Simulation summary

According to PET-MAD-S 1.6 (machine-learned potential), Sn<sub>2</sub>GeTe<sub>3</sub> (P-3m1, trigonal) has a conventional cell volume (6 atoms) of 183.0 Å³. At the r2SCAN+rVV10 level, BeZn<sub>4</sub>S<sub>5</sub> (I-4, tetragonal) shows a conventional cell volume of 364.4 Å³ and a number of formula units Z of 2. At the r²SCAN level, Y2TeO6 (P321) shows a conventional cell volume of 369.1 Å³ and a number of formula units Z of 3. At the GGA-PBEsol level, Ti<sub>2</sub>ScGe<sub>2</sub>N<sub>6</sub> (R-3m, rhombohedral) shows a conventional cell volume (hexagonal axes) of 360.4 Å³ and a number of formula units Z of 3. At the r²SCAN level, GdNbO<sub>4</sub> (gadolinium niobate) (C2/c, monoclinic) shows a conventional cell volume of 304.7 Å³ and a number of formula units Z of 4. At the MACE-MPA-0 (machine-learned potential) level, CsGeI<sub>3</sub> (cesium germanium iodide) (Pnma, orthorhombic) shows a conventional cell volume (Z = 4) of 882.6 Å³. According to r²SCAN, AuAg<sub>3</sub>Pd<sub>2</sub> (Cmmm, orthorhombic) has a conventional cell volume of 197.3 Å³ and a number of atoms in the cell of 12. According to r²SCAN, FeMo<sub>20</sub>Si<sub>42</sub> (Immm, orthorhombic) has a conventional cell volume of 1676 Å³ and a number of atoms in the cell of 126.